Within r2SCAN, Li₄Al₃NbO₈ in P6₃/mmc is found to have a bulk elastic modulus of 158 GPa.
Within r2SCAN, La2MgZn4Al3 in P-4m2 (remark: metallic, and in good metals electrons carry most of the heat) is found to have a bulk-to-shear modulus ratio of 1.49, a P-wave velocity V_P of 5.07 km/s, a sound velocity v_T (shear mode) of 3.02 km/s, a v_m of 3.34 km/s, a Debye temp. of 362 K and a theoretical minimum κ_L of 0.82 W/m·K.
Ba2RhCu2 in R-3m was studied in r2SCAN+SOC, where its electronic density of states near the Fermi level (within about 0.2 eV) equals 0.739 states/eV per atom.
Within r2SCAN+rVV10, Sb₂SiSe₅ in C2/m is found to have a density of 5.00 g cm⁻³, an E_hull (compound itself excluded from the hull) of 28 meV/atom and a cohesive energy of 3.33 eV atom⁻¹.
Rb₂NaRhCl₆ in P3̄m1 was studied in r2SCAN+rVV10, where its u_rms of Cl along c at 298 K equals 0.179 Å and its square root of the mean-square displacement (MSD) of Cl along an axis normal to c at 298 K equals 0.147 Å.
Fm-3m Ni(100) on P213 RuSi(100) was studied in r2SCAN+rVV10 (remark: this method failed a lab check: work of separation), where its work per unit area to separate the interface into two free surfaces equals 4.32 J m⁻².
Pt₂HfO₆ in P3̄1m was studied in r2SCAN, where its Pt 5d electron count per atom (filled states) equals 7.6, its occupied Pt 5d band centre relative to the VBM equals -3.77 eV, its Hf 5d electron count per atom (filled states) equals 1.6, its occupied Hf 5d band centre relative to the VBM equals -4.22 eV, its O 2p electron count per atom (filled states) equals 4.9 and its occupied O 2p band centre relative to the VBM equals -3.84 eV.
Sc3Rh3GeAs2 in P-62m was studied in r2SCAN, where its Sc 3d electron count per atom (filled states) equals 1.9, its band center ε_3d − E_F of occupied Sc states equals -2.76 eV, its Rh 4d electron count per atom (filled states) equals 8.3, its band center ε_4d − E_F of occupied Rh states equals -2.96 eV, its Ge 4s electron count per atom (filled states) equals 1.4 and its band center ε_4s − E_F of occupied Ge states equals -9.95 eV.
Within PET-OMAD-S (machine-learned potential), CaGaSiN in P4/nmm is found to have a lowest optical phonon frequency at Γ (imaginary shown as negative) of 42.41 1/cm.
Within r2SCAN+rVV10, NaClF6 in C2/m is found to have an atomic volume of 12.6 Å3/atom.
Within r2SCAN, HgZnS₂ in Pmn2₁ is found to have a shear elastic modulus of 23.3 GPa, an elastic modulus (E) of 62.5 GPa, a Poisson's ratio of 0.34, a density of 6.09 g cm⁻³, an inverse volume compressibility of 66.4 GPa and a universal elastic anisotropy index of 1.1.
Within r2SCAN+rVV10, Y₃Te₄ in I4/mmm is found to have a N(E_F) of 0.29 per eV per atom.
Y₂Pt₄Zn₃Al in P4̄m2 was studied in r2SCAN, where its atomic volume equals 18.1 Å3/atom.
WP₂ on top of ZnO(0001̄) was studied in r2SCAN, where its energy per unit interface area equals 1.55 J m⁻².
Within r2SCAN, Pt6B in Fddd is found to have a reflectance at a wavelength of 450 nm of 57 %, a reflectance at a wavelength of 550 nm of 64 %, a reflectance at a wavelength of 633 nm of 68 % and a reflectance at a wavelength of 650 nm of 69 %.
Within r2SCAN + spin-orbit coupling, electrons in cubic YOF in F-43m is found to have a max. power factor/τ (T = 300 K) of 17 ×10¹⁰ W/(m K² s), a max. power factor/τ (T = 600 K) of 42 ×10¹⁰ W/(m K² s) and a max. power factor/τ (T = 900 K) of 59 ×10¹⁰ W/(m K² s).
Within r2SCAN, InAlP₂ in I4̄2d ((001)-plane biaxial strain: +3%) is found to have a lowest optical phonon frequency at Γ (imaginary shown as negative) of 88.51 1/cm.
V₃RhAu in I4mm was studied in r2SCAN, where its N(E_F) equals 0.83 per eV per atom.
Within r2SCAN, ScTaCoRu in F4̄3m is found to have a site-resolved magnetic moment (Sc) of -0.10 Bohr magnetons, a site-resolved magnetic moment (Ta) of -0.10 Bohr magnetons, a site-resolved magnetic moment (Co) of 1.42 Bohr magnetons and a site-resolved magnetic moment (Ru) of 0.14 Bohr magnetons.
Hf₂FeAl in P4/mmm (all spins aligned parallel) was studied in PBEsol, where its spin polarization ratio near the Fermi energy equals 33.85 % and its maximum site-projected spin moment equals 1.156 Bohr magnetons.
Within PET-OMAD-S (machine-learned potential), SbAsP₆ in R3 is found to have an atomic volume of 19.9 Å3/atom.
Sc₃N₂ in R3̄m was studied in PET-OMat-S (machine-learned potential), where its lowest optical phonon frequency at Γ (imaginary shown as negative) equals 135.2 1/cm.
Cl on S's site in SrSbS2F in P-1 (site 2i at 0.22 0.96 0.19, in the growth that favours it most) was studied in r2SCAN+rVV10 with HSE06 band edges (remark: further charges may be stable), where its defect formation energy of the +1 charge state for E_F at the valence band edge equals -0.92 eV and its defect formation energy of the -1 charge state for E_F at the valence band edge equals 2.92 eV.
The point defect Cl(O) in Bi₆WO₁₂ in R3̄ (crystallographic site 18f, atomic coordinates (0.04, 0.17, 0.88)) was studied in r2SCAN+rVV10 with HSE06 band edges (remark: further charges may be stable), where its zero-phonon energy for hole capture at a centre of charge 0 equals 2.90 eV, its d_FC (hole capture, initial charge state 0) equals 0.74 eV, its mean phonon energy of the q → q + 1 hole-capture transition with q = 0 equals 70 meV, its HR factor S, lower limit (h⁺ capture, charge state 0) equals 10.6, its classical energy barrier for hole capture by multiphonon emission at charge 0 equals 1.57 eV and its luminescence band maximum for radiative capture of a hole by the defect with charge 0 equals 2.16 eV.